Q: What does RPBE give for Eu3Pt2(10-11) surface (space group R-3) (remark: on (10−11), nearest to Eu and Pt)?
A: The barrier to splitting adsorbed N2 in RPBE is 1.86 eV, the barrier to splitting gaseous N2 in RPBE is 1.51 eV, the energy of N2's fragments side by side in RPBE is 0.19 eV and the transition-state energy for splitting N2 in RPBE is 1.51 eV.